Q: What does DFT (r2SCAN) give for BaMg6In4 (P-6m2)?
A: The cell volume V (Z = 1) is 284.0 Å³.

Task: estimate the r²SCAN+rVV10 result for NaTlAgMgSbSe4 (R3m).
Answer: unit cell volume (hexagonal axes) 688.0 Å³ and number of formula units Z 3

Task: estimate the DFT (PBEsol) result for Ag3Cu2PdSn2 (R3m).
Answer: conventional cell volume (hexagonal axes, Z = 3) 395.0 Å³ and volume per atom 16.46 Å³

Q: What does DFT (r2SCAN) give for AlPt2Si2 (C2/m)?
A: The volume of the conventional unit cell (10 atoms) is 160.9 Å³.

Task: estimate the MACE-MPA-0 (machine-learned potential) result for LiAlO2 (R3m).
Answer: unit cell volume (hexagonal axes) 125.4 Å³ and number of formula units Z 3

Task: estimate the GFN1-xTB (tight binding) result for Nb4SSe7 (P3m1).
Answer: unit cell volume 209.9 Å³ and number of atoms in the cell 12

Task: estimate the DFT (r2SCAN) result for La4InGe (C2/c).
Answer: cell volume (24 atoms) 785.5 Å³ and volume per atom 32.73 Å³

Task: estimate the DFT (PBEsol) result for CaY5P4 (P-3m1).
Answer: cell volume V 255.7 Å³ and number of formula units Z 1

Q: What does DFT (PBEsol) give for NaOH (Pbcm)?
A: The conventional cell volume is 115.3 Å³, the number of formula units Z is 4 and the volume per atom is 9.604 Å³.

Task: estimate the DFT (r2SCAN) result for SrRu2As2 (I4/mmm).
Answer: conventional cell volume 199.3 Å³ and number of formula units Z 2

Q: What does vdW-DF3-opt1 give for Rh5RuAl6 (Cmmm)?
A: The volume of the conventional unit cell (24 atoms) is 316.8 Å³.

Q: What does DFT (PBEsol) give for ScTiAg (P4/nmm)?
A: The volume of the unit cell (Z = 2) is 111.3 Å³.

Q: What does DFT (PBEsol) give for CaPd4O8 (R-3m)?
A: The volume of the unit cell (hexagonal axes) is 542.5 Å³ and the number of formula units Z is 3.

Task: estimate the DFT (PBE) result for Ca4LaMg4In (P4/mmm).
Answer: volume of the unit cell (Z = 1) 307.2 Å³ and volume per atom 30.72 Å³

Task: estimate the DFT (r2SCAN) result for NpGa3 (Pm-3m).
Answer: volume of the conventional unit cell (4 atoms) 77.40 Å³ and volume per atom 19.35 Å³

Task: estimate the B3LYP result for RbSb (P212121).
Answer: volume of the unit cell 745.6 Å³ and number of formula units Z 8